Simulation summary

[PET-OMat-S (machine-learned potential)] InVC2 [P63mc], (10-10) surface, 8.9 Å film: surface energy = 1.40 J/m2
[DFT-PBE] (010) SnCuAg2 surface [No. 11], 6.8 Å thick layer (remark: doubtful: it includes the strain energy of another functional's geometry): surface energy = 0.65 J/m2
[SevenNet-0 (machine-learned potential)] (110) Na2ClF surface [No. 123], 5.3 Å thick layer: surface energy = 0.11 J/m2
[DFT (r2SCAN)] (100) MnMg26O27 surface [No. 225], different surface termination: surface energy = 1.10 J/m2
[PET-OMAD-S (machine-learned potential)] (11-20) GeSb2Se4 surface [No. 166], 7.6 Å thick layer: surface energy = 0.07 J/m2
[r²SCAN+rVV10] (001) CuY2O2Cl3 surface [No. 11]: surface energy = 0.18 J/m2
[AM05] (001) ZrSi2 surface [No. 63], 9.2 Å thick layer (remark: doubtful: it includes the strain energy of another functional's geometry): surface energy = 1.78 J/m2
[r²SCAN+rVV10] (001) LiNa3Si2O6 surface [No. 4]: surface energy = 0.58 J/m2
[DFT (r2SCAN)] PrPd5Al2 [I4/mmm], (116) surface: surface energy = 1.49 J/m2
[DFT (r2SCAN)] Zn4P6N12S [I-43m], (310) surface (remark: may be polar): surface energy = 2.27 J/m2
[r²SCAN+rVV10] (110) GaSc3O surface [No. 221]: surface energy = 1.66 J/m2
[DFT (r2SCAN)] (110) CoRe4Si surface [No. 97], without spin polarization: surface energy = 3.13 J/m2
[r²SCAN+rVV10] α-CsPbI3 [Pm-3m], (100) surface, another cut (remark: perhaps lowered by a distortion): surface energy = 0.17 J/m2
[PET-OMat-S (machine-learned potential)] (100) BiAlNi2 surface [No. 31], 7.9 Å thick layer: surface energy = 1.10 J/m2
[PW91] (11-20) Si2CGe surface [No. 156], 10.4 Å thick layer (remark: doubtful: it includes the strain energy of another functional's geometry): surface energy = 0.11 J/m2
[r²SCAN+rVV10] (01-11) AlSrSiH surface [No. 156] (remark: may be polar): surface energy = 1.07 J/m2